DFT results

When interstitial Sc in Sc2W3O12 (Pbcn) is calculated with HSE06 (remark: further charges may be stable), the (3+/2+) charge transition level above the VBM is 3.44 eV, the (3+/2+) charge transition level below the CBM is 2.31 eV, the (2+/+) charge transition level above the VBM is 4.58 eV and the (2+/+) charge transition level below the CBM is 1.17 eV. When a nitrogen dopant on an oxygen site in Ba2O6TiZr (Fm-3m) is calculated with r2SCAN with HSE06 band edges, the (3+/2+) charge transition level above the VBM is 1.14 eV, the (3+/2+) charge transition level below the CBM is 2.73 eV, the acceptor ionization energy (0/-) is 1.67 eV and the (0/-) charge transition level below the CBM is 2.19 eV. We ran DD-RSH-CAM on an aluminum dopant on a zinc site in MgSe8Zn7 (F-43m) (24g site at (0, 0.25, 0.25)) and found that its (+/0) charge transition level above the VBM is 3.14 eV and its donor ionization energy (+/0) is 0.02 eV. We ran DD-RSH-CAM on a lithium dopant on a mercury site in CdHgS2 (Pna2_1) and found that its (+/-) charge transition level above the VBM is 0.53 eV and its (+/-) charge transition level below the CBM is 1.17 eV. We ran r2SCAN with HSE06 band edges on Zn on Ga's site in monoclinic Ga2S3 (Cc) (site 4a at 0.16 0.4 0.49) (remark: further charges may be stable) and found that its acceptor ionization energy (0/-) is 0.86 eV and its (0/-) charge transition level below the CBM is 2.08 eV. We ran HSE06 on a nitrogen dopant on an oxygen site in α-aluminum oxide (remark: N_O(+4) may not be converged) and found that its (4+/3+) charge transition level above the VBM is 0.18 eV and its (4+/3+) charge transition level below the CBM is 7.92 eV. We ran r2SCAN with HSE06 band edges on a boron dopant on a carbon site in 8H-silicon carbide (P6_3mc) (Wyckoff position 2b at (1/3, 2/3, 0.22)) and found that its (+/0) charge transition level above the VBM is 0.38 eV, its donor ionization energy (+/0) is 2.28 eV, its acceptor ionization energy (0/-) is 0.90 eV and its (0/-) charge transition level below the CBM is 1.76 eV. When SiC (4H, P63mc) is measured, the defect level above the valence band is 647 meV (for B, acceptor, photoluminescence). When SiC (6H, P63mc) is measured, the defect level above the valence band is 698 meV (for B, acceptor, hexagonal site, photoluminescence). We ran DD-RSH-CAM on aluminum on the nitrogen site in Al7N8Sc (Cm) (Wyckoff site 4b, x = 0.03, y = 0.26, z = 0.18) (remark: further charges may be stable) and found that its (3+/2+) charge transition level above the VBM is 3.18 eV, its (3+/2+) charge transition level below the CBM is 2.89 eV, its (2+/+) charge transition level above the VBM is 3.58 eV, its (2+/+) charge transition level below the CBM is 2.49 eV, its (+/0) charge transition level above the VBM is 3.93 eV and its donor ionization energy (+/0) is 2.13 eV.